{"compound": "tetragonal Co₂B (dicobalt boride)", "space_group": "I4/mcm", "system": "under biaxial strain of +1.6% in the (001) plane, other dimensions fixed", "method": "optB88-vdW", "total magnetic moment per atom [μB/atom]": 0.64, "measured": "unstrained Co2B (I4/mcm): saturation moment per atom = 0.507 μB (printed per 3d atom)"}